Computed values

MACE-MPA-0 (machine-learned potential) gives cubic TiCuPt (space group F-43m, no. 216) a conventional cell volume of 195.8 Å³, a number of formula units Z of 4 and a volume per atom of 16.32 Å³.

DFT (PBEsol) predicts that tetragonal AuPt2 (space group I4/mmm, no. 139) has a volume of the unit cell (6 atoms) of 93.96 Å³.

r²SCAN+rVV10 gives Tl2CeAg2Te4 (space group C2/m) a cell volume of 544.7 Å³ and a number of atoms in the cell of 18.

PET-OMat-S (machine-learned potential) predicts that Ni6AuAg3In2 (space group P3m1) has a unit cell volume of 195.2 Å³ and a number of atoms in the cell of 12.

r²SCAN+D3(BJ)-ATM+SOC gives trigonal RhMgTlI6 (space group P312, no. 149) a unit cell volume (Z = 1) of 336.7 Å³ and a volume per atom of 37.41 Å³.

AM05 gives orthorhombic ZnMg2CdTe4 (space group Pmm2, no. 25) a unit cell volume of 260.3 Å³ and a number of formula units Z of 1.

HISS gives TiNi4 (space group I4/m) a volume of the conventional unit cell of 111.3 Å³ and a number of formula units Z of 2.

PBE+D3(BJ) predicts that orthorhombic HfSrTe6 (space group Amm2, no. 38) has a unit cell volume (16 atoms) of 465.1 Å³ and a volume per atom of 29.07 Å³.

DFT (PBEsol) gives Ba2ScSbO6 (space group P4/mmm) a cell volume V (Z = 1) of 138.2 Å³.

DFT-LDA gives Mg3BN3 (space group P4/mmm) a conventional cell volume (7 atoms) of 72.15 Å³.

DFT (PBEsol) gives orthorhombic MoNb (space group Cmme, no. 67) a unit cell volume (8 atoms) of 130.7 Å³.

HSE06 hybrid DFT predicts that orthorhombic PbBiO5N (space group C2221, no. 20) has a cell volume V (Z = 4) of 483.2 Å³.

r2SCAN meta-GGA predicts that tetragonal Cu3PdBa2Ge4 (space group P-4m2, no. 115) has a cell volume V of 204.1 Å³, a number of atoms in the cell of 10 and a volume per atom of 20.41 Å³.

PET-MAD-S 1.6 (machine-learned potential) gives hexagonal CdS (space group P63mc, no. 186) a volume of the conventional unit cell of 405.8 Å³ and a number of formula units Z of 8.

DFT (PBEsol) gives cubic Cu3Ti (space group Fm-3m, no. 225) a volume of the conventional unit cell (16 atoms) of 200.4 Å³ and a volume per atom of 12.52 Å³.

GFN1-xTB (tight binding) predicts that monoclinic Mo4S3Se4Te (space group Pm, no. 6) (remark: doubtful: it relaxed to a cell whose proportions differ from the given one's by over 8%) has a unit cell volume (12 atoms) of 229.5 Å³.

HSE06 hybrid DFT gives rhombohedral Cu2Rh3 (space group R-3m, no. 166) a unit-cell volume (hexagonal axes, Z = 3) of 195.3 Å³.

WC predicts that cubic CuSO4 (space group F-43m, no. 216) has a unit cell volume of 489.0 Å³ and a number of atoms in the cell of 24.

PET-OMat-S (machine-learned potential) gives tetragonal TaWO4 (space group P-421m, no. 113) (remark: doubtful: it relaxed to a cell whose proportions differ from the given one's by over 8%) a unit cell volume (Z = 2) of 150.8 Å³.

r2SCAN meta-GGA gives perovskite CoCaH3 a cell volume of 43.75 Å³, a number of atoms in the cell of 5 and a volume per atom of 8.750 Å³.

MACE-MPA-0 (machine-learned potential) gives cubic Cr2TlKF6 (space group Fm-3m, no. 225) (remark: doubtful: this method may have relaxed the cell to another structure than the given one) a unit cell volume (40 atoms) of 623.6 Å³.

r²SCAN+rVV10 predicts that hexagonal BiSc2Se (space group P-6m2, no. 187) has a unit-cell volume of 95.44 Å³, a number of formula units Z of 1 and a volume per atom of 23.86 Å³.

MACE-MPA-0 (machine-learned potential) gives orthorhombic FeHf2Si (space group Cmcm, no. 63) a volume of the conventional unit cell (Z = 4) of 259.0 Å³.

PET-OMat-S (machine-learned potential) predicts that orthorhombic SnCoV2 (space group Immm, no. 71) has a unit cell volume of 113.9 Å³ and a number of atoms in the cell of 8.

HSE06 hybrid DFT predicts that orthorhombic ZnMg3Se4 (space group Amm2, no. 38) has a cell volume of 409.0 Å³, a number of formula units Z of 2 and a volume per atom of 25.56 Å³.

Stillinger-Weber (force field) gives rhombohedral HgCdSe2 (space group R3m, no. 160) a volume of the unit cell (hexagonal axes) of 335.0 Å³ and a number of atoms in the cell of 12.

r2SCAN meta-GGA gives monoclinic IrRuTe4 (space group P21/c, no. 14) a conventional cell volume of 269.9 Å³, a number of atoms in the cell of 12 and a volume per atom of 22.49 Å³.

DFT-LDA predicts that Si4SeS3 (space group C2) (remark: doubtful: it relaxed to a cell whose proportions differ from the given one's by over 8%) has a cell volume of 363.3 Å³ and a number of atoms in the cell of 16.

r2SCAN meta-GGA predicts that hexagonal V3MnSe8 (space group P63mc, no. 186) has a volume of the conventional unit cell of 513.8 Å³, a number of formula units Z of 2 and a volume per atom of 21.41 Å³.

r2SCAN meta-GGA gives orthorhombic SmBaGe2 (space group Cmcm, no. 63) a unit cell volume (Z = 4) of 477.5 Å³ and a volume per atom of 29.85 Å³.

MACE-MPA-0+D3(BJ) (machine-learned potential) gives tetragonal AgLi3Cl3Br (space group I4mm, no. 107) (remark: doubtful: it relaxed to a cell whose proportions differ from the given one's by over 8%) a unit cell volume of 304.0 Å³, a number of atoms in the cell of 16 and a volume per atom of 19.00 Å³.

DFT (PBEsol) gives cubic perovskite NbBaO3 a unit cell volume of 67.51 Å³, a number of atoms in the cell of 5 and a volume per atom of 13.50 Å³.